We ran PET-MAD-S 1.6+D3(BJ) (machine-learned potential) on Zr2PtS4Se2 (space group Cm) and found that its Hill-averaged shear modulus GH is 21.43 GPa, its modulus of elasticity (Hill average) is 53.88 GPa and its νH is 0.257.
We ran PET-OMat-S (machine-learned potential) on TaTi2Mo9 (space group Immm) and found that its Hill-averaged shear modulus GH is 72.02 GPa, its modulus of elasticity (Hill average) is 195.0 GPa, its highest Γ-point phonon frequency of the simulation cell is 278.4 cm⁻¹, its mixing enthalpy with respect to Fm-3m TaMo3 and Fm-3m TiMo3 is -2.832 meV atom⁻¹, its νH is 0.354 and its longitudinal sound speed in the polycrystalline material is 5.662 km/s.
We ran DFT-PBEsol on Ge3SiO8 (space group No. 47) and found that its Hill-averaged shear modulus GH is 148.2 GPa, its modulus of elasticity (Hill average) is 370.1 GPa, its νH is 0.249, its longitudinal sound speed in the polycrystalline material is 8.795 km/s and its vt (polycrystal) is 5.084 km/s.
We ran MACE-MPA-0 (machine-learned potential) on Mn14CrCo (space group No. 123) and found that its Hill-averaged shear modulus GH is 51.10 GPa, its modulus of elasticity (Hill average) is 133.6 GPa, its second-order elastic constant C11 is 233.6 GPa, its second-order elastic constant C12 is 16.93 GPa, its second-order elastic constant C13 is 93.76 GPa and its second-order elastic constant C33 is 162.6 GPa.
When K2MgZnSTe2 (space group No. 8) is calculated with PET-OMat-S (machine-learned potential), the Hill-averaged shear modulus GH is 10.88 GPa, the modulus of elasticity (Hill average) is 27.87 GPa, the νH is 0.281, the longitudinal sound speed in the polycrystalline material is 3.246 km/s, the vt (polycrystal) is 1.791 km/s and the elastic-constant Debye temperature TD is 187.5 K.
We ran PET-OMat-S (machine-learned potential) on Ni3Fe (space group No. 139) (cell parameters taken from Ni3Sn) and found that its Hill-averaged shear modulus GH is 53.67 GPa, its modulus of elasticity (Hill average) is 134.2 GPa, its second-order elastic constant C11 is 137.9 GPa, its second-order elastic constant C12 is 43.26 GPa, its second-order elastic constant C13 is 77.55 GPa and its second-order elastic constant C33 is 142.4 GPa.
When Co4Sb4TeSe3 (space group R3) is calculated with PET-OMat-S (machine-learned potential), the Hill-averaged shear modulus GH is 66.37 GPa, the modulus of elasticity (Hill average) is 164.4 GPa, the second-order elastic constant C11 is 192.7 GPa, the second-order elastic constant C12 is 60.09 GPa, the second-order elastic constant C13 is 64.11 GPa and the second-order elastic constant C33 is 180.5 GPa.
When BeSiSb2 (space group No. 122) is calculated with PET-OMAD-S (machine-learned potential), the Hill-averaged shear modulus GH is 36.52 GPa, the modulus of elasticity (Hill average) is 90.78 GPa, the second-order elastic constant C11 is 92.67 GPa, the second-order elastic constant C12 is 41.70 GPa, the second-order elastic constant C13 is 41.95 GPa and the second-order elastic constant C33 is 92.60 GPa.
We ran PET-OMat-S (machine-learned potential) on Li2CaGeSe4 (space group No. 121) and found that its Hill-averaged shear modulus GH is 14.66 GPa, its modulus of elasticity (Hill average) is 38.59 GPa, its second-order elastic constant C11 is 61.77 GPa, its second-order elastic constant C12 is 16.07 GPa, its second-order elastic constant C13 is 29.77 GPa and its second-order elastic constant C33 is 40.75 GPa.
We ran DFT-PBEsol on AlGaV2O8 (space group No. 8) and found that its Hill-averaged shear modulus GH is 71.37 GPa, its modulus of elasticity (Hill average) is 187.1 GPa, its highest Γ-point phonon frequency of the simulation cell is 953.1 cm⁻¹, its mixing enthalpy with respect to C2/m AlVO4 and C2/m GaVO4 is 5.018 meV atom⁻¹, its νH is 0.310 and its longitudinal sound speed in the polycrystalline material is 7.940 km/s.
We ran PET-OMAD-S (machine-learned potential) on AlSiP (space group No. 160) and found that its Hill-averaged shear modulus GH is 44.19 GPa, its modulus of elasticity (Hill average) is 112.8 GPa, its second-order elastic constant C11 is 147.0 GPa, its second-order elastic constant C12 is 57.13 GPa, its second-order elastic constant C13 is 45.22 GPa and its second-order elastic constant C33 is 166.4 GPa.
When TiTaRu2 (space group No. 63) is calculated with DFT-PBEsol, the Hill-averaged shear modulus GH is 80.02 GPa, the modulus of elasticity (Hill average) is 217.2 GPa, the νH is 0.357, the longitudinal sound speed in the polycrystalline material is 5.463 km/s, the vt (polycrystal) is 2.575 km/s and the elastic-constant Debye temperature TD is 351.2 K.
When Pt4PdNi5 (space group No. 123) is calculated with PET-OMat-S (machine-learned potential), the Hill-averaged shear modulus GH is 81.24 GPa, the modulus of elasticity (Hill average) is 215.2 GPa, the second-order elastic constant C11 is 330.7 GPa, the second-order elastic constant C12 is 133.8 GPa, the second-order elastic constant C13 is 167.5 GPa and the second-order elastic constant C33 is 246.5 GPa.
When RbO3Br (space group R3m) is calculated with DFT-PBEsol, the Hill-averaged shear modulus GH is 13.28 GPa, the modulus of elasticity (Hill average) is 32.64 GPa, the second-order elastic constant C11 is 44.62 GPa, the second-order elastic constant C12 is 12.95 GPa and the second-order elastic constant C13 is 11.97 GPa.
We ran MACE-MPA-0 (machine-learned potential) on WV3C4 (space group No. 25) and found that its Hill-averaged shear modulus GH is 152.5 GPa, its modulus of elasticity (Hill average) is 399.9 GPa, its νH is 0.311, its longitudinal sound speed in the polycrystalline material is 8.192 km/s, its vt (polycrystal) is 4.293 km/s and its elastic-constant Debye temperature TD is 671.5 K.
When Fe7Sn (space group No. 139) is calculated with PET-OMat-S (machine-learned potential), the Hill-averaged shear modulus GH is 59.35 GPa, the modulus of elasticity (Hill average) is 153.8 GPa, the second-order elastic constant C11 is 221.3 GPa, the second-order elastic constant C12 is 48.20 GPa, the second-order elastic constant C13 is 109.2 GPa and the second-order elastic constant C33 is 153.2 GPa.
We ran rev-vdW-DF2 on H5AsCl2 (space group Imm2) and found that its Hill-averaged shear modulus GH is 1.83 GPa, its modulus of elasticity (Hill average) is 5.21 GPa and its νH is 0.424.
We ran MACE-MPA-0 (machine-learned potential) on ScZrNO2 (space group No. 74) and found that its Hill-averaged shear modulus GH is 78.10 GPa, its modulus of elasticity (Hill average) is 205.4 GPa, its νH is 0.315, its longitudinal sound speed in the polycrystalline material is 7.831 km/s, its vt (polycrystal) is 4.069 km/s and its elastic-constant Debye temperature TD is 579.2 K.
We ran SevenNet-l3i5 (machine-learned potential) on Ta2RuCo2Ni3 (space group No. 38) and found that its Hill-averaged shear modulus GH is 63.10 GPa, its modulus of elasticity (Hill average) is 173.1 GPa, its highest Γ-point phonon frequency of the simulation cell is 261.6 cm⁻¹, its mixing enthalpy with respect to Cmmm Ta2RuCo5 and Cmmm Ta2RuNi5 is 7.318 meV atom⁻¹, its νH is 0.372 and its longitudinal sound speed in the polycrystalline material is 5.018 km/s.
We ran CHGNet 0.3.0 (machine-learned potential) on KPrS2 (space group R-3m) and found that its Hill-averaged shear modulus GH is 12.49 GPa, its modulus of elasticity (Hill average) is 32.93 GPa, its second-order elastic constant C11 is 51.40 GPa, its second-order elastic constant C12 is 21.89 GPa, its second-order elastic constant C13 is 22.01 GPa and its second-order elastic constant C33 is 39.92 GPa.